{"formula": "AgOTeY", "sg": "P4/nmm, tetragonal", "xc": "AFQMC on cohesion (against r²SCAN)", "AFQMC correction to E_coh [eV atom⁻¹]": 0.08}